{"formula": "Ba5 O4 S8 V2", "sg": "No. 64", "xc": "r²SCAN shifted to the HSE06 gap", "long-wavelength limit of the optical refractive index n∞": 2.23, "ε_inf": 4.98, "refractive index at 589 nm": 2.42, "birefringence in the long-wavelength limit": 0.309, "birefringence at a wavelength of 589 nm": 0.456, "threshold energy for direct absorption of 1 per micrometer [eV]": 2.29}
{"formula": "Br6 Sr1 Tc1", "sg": "No. 12", "xc": "r²SCAN+rVV10 shifted to the HSE06 gap", "long-wavelength limit of the optical refractive index n∞": 2.14, "ε_inf": 4.58, "refractive index at 589 nm": 2.33, "birefringence in the long-wavelength limit": 0.023, "birefringence at a wavelength of 589 nm": 0.062, "threshold energy for direct absorption of 1 per micrometer [eV]": 2.66}
{"formula": "C₉H₁₉O₄PSi", "sg": "No. 4", "xc": "r²SCAN+rVV10 shifted to the HSE06 gap", "long-wavelength limit of the optical refractive index n∞": 1.59, "ε_inf": 2.54, "refractive index at 589 nm": 1.61, "birefringence in the long-wavelength limit": 0.119, "birefringence at a wavelength of 589 nm": 0.132, "Abbe number": 48}
{"formula": "Bi2 K2 Mg1 Yb1", "sg": "No. 115", "xc": "r²SCAN+rVV10 shifted to the HSE06 gap", "long-wavelength limit of the optical refractive index n∞": 2.78, "ε_inf": 7.73, "refractive index at 589 nm": 2.62, "birefringence in the long-wavelength limit": 0.144, "birefringence at a wavelength of 589 nm": 0.047, "threshold energy for direct absorption of 1 per micrometer [eV]": 1.43}